Calculated properties

When NbCoNiAl in F-43m (at 6 GPa) is calculated with PBEsol+DMFT, the Sommerfeld coefficient is 17.312 mJ/(mol K²). We ran PBEsol+DMFT on WRuNi2 in I-4m2 and found that its Sommerfeld coefficient is 9.136 mJ/(mol K²). We ran PBEsol+DMFT on MgSc2Rh in P4mm (6 GPa) and found that its Sommerfeld coefficient is 14.852 mJ/(mol K²). We ran PBEsol+DMFT on Ni5PtAl2 in I4/mmm and found that its Sommerfeld coefficient is 37.896 mJ/(mol K²). We ran PBEsol+DMFT on SrRu2O6 in P-31m and found that its Sommerfeld coefficient is 9.558 mJ/(mol K²). We ran PBEsol+DMFT on a (100) film of PtZn3 (about 8 Å thick, with Co for the outermost Pt) and found that its Sommerfeld coefficient is 15.156 mJ/(mol K²). When a film with its surfaces parallel to the (100) planes of Co3Ga (≈7 Å thick, Ga → In substitution at the outermost Ga sites) is calculated with PBEsol+DMFT, the Sommerfeld coefficient is 66.08 mJ/(mol K²). When VMnFeGa in P-43m is calculated with PBEsol+DMFT, the Sommerfeld coefficient is 18.028 mJ/(mol K²).